DFT results

r²SCAN+rVV10 with HSE06 band edges predicts that Pm-3m BaZrO3(110) covered by I-42d CdSnP2(110) has a valence offset (film less substrate) of 2.55 eV and a conduction offset (film less substrate) of -0.934 eV. r2SCAN meta-GGA predicts that the K2Sb4O11 (20-1) surface (C2/m, #12) has a surface ionization energy of 6.40 eV. r²SCAN+rVV10 predicts that the Pnma Ni2Si(001)/P2/c MgWO4(110) interface has a shortest distance across of 1.88 Å and an interface dipole of 0.169 eV. r2SCAN meta-GGA predicts that La2NiRh2Si3 (Amm2) has a reflectance (450 nm) of 44 %, a reflectance (550 nm) of 46 %, a reflectance (633 nm) of 46 % and a reflectance (650 nm) of 47 %. r2SCAN meta-GGA predicts that a neutral Ir vacancy in IrRh2Al3 (P4/mmm) (24-atom cell) has a mean outward shift of the defect site's first shell of neighbours of -0.079 Å and a largest shift of a host atom of 0.079 Å. r²SCAN+rVV10 predicts that Ba3InBi (C2/m) has a unscreened plasma energy of free electrons of 1.64 eV, a least unscreened plasma energy over polarisations of 1.46 eV, a lowest plasmon of 9.04 eV, a sunlight absorbed by an opaque piece of 58 %, a daylight through a 10 nm film of 39 % and a width of hyperbolic range of 0.00 eV. In experiments on AgGaS2 (I-42d), a = 5.755, c = 10.28 Å (chalcopyrite, 298 K) and the density is 4.72 g/cm³ (chalcopyrite, X-ray). r2SCAN meta-GGA gives chalcopyrite AgGaS2 a lattice constant a of 5.749 Å, a density of 4.670 g/cm³, a mean distance to the nearest neighbour of 2.353 Å and a longest distance from S to its first shell of neighbours of 2.552 Å. DFT-LDA gives a neutral Ge antisite on the Sn site (site 1 of 2) in SnSi2Ge3 (Pmm2, #25) (pure-element reservoirs, 24-atom supercell) (remark: doubtful: it includes the strain energy of another functional's geometry) a formation energy of -0.19 eV. r2SCAN meta-GGA predicts that TiRhIrSn (I-4m2, #119) has a volume of 15.6 Å³ per atom. HSE06 hybrid DFT predicts that a Mg-for-Ti substitution in tetragonal SrTiO3 (I4/mcm, #140) (remark: sensitive to the host's soft mode; the perfect host can distort, which the reference lacks; the host may rearrange around Mg_Ti(0)) has a transition level above valence band (0/-2) of 0.69 eV and a transition level below conduction band (0/-2) of 2.70 eV. r2SCAN meta-GGA predicts that CsZr3Ta6N12 (P-31m, #162) has a formation energy of -1.19 eV per atom. r²SCAN+rVV10 gives K2Rh2NpSe6 (C2/m) a distance to the next valence band of its spin of 0.06 eV. r2SCAN meta-GGA gives MnAl6 (Cmcm) a percent change of axes for 1 percent of volume (a) of 0.29, a percent change of axes for 1 percent of volume (b) of 0.32 and a percent change of axes for 1 percent of volume (c) of 0.39. r²SCAN+U predicts that CaY2MoO6 (P1, #1) (remark: Some of its fitted couplings may be false, so none of these values can be relied on) has a Neel temperature of 5.0 K, a mean field temperature of 6.6 K, a Curie Weiss temperature of -1.7 K, a magnon bandwidth of 2.1 meV, a fastest magnon speed of 0.84 km/s and a slowest magnon speed of 0.39 km/s. rMS-RPBEl predicts that V4Mn3Mo (Im-3m, #229) (remark: doubtful: it includes the strain energy of another functional's geometry) has an energy of mixing from VMo and VMn in the Pm-3m structure of 73.78 meV/atom. r2SCAN meta-GGA predicts that Ag2BiAsS4 (Imma, #74) has an electrons per atom (filled shells, Ag 4d) of 9.8, a band centre from the valence band top (filled shells, Ag 4d) of -3.79 eV, an electrons per atom (filled shells, Bi 6s) of 2.0, a band centre from the valence band top (filled shells, Bi 6s) of -10.63 eV, an electrons per atom (filled shells, Bi 6p) of 2.2 and an electrons per atom (filled shells, As 4s) of 2.0.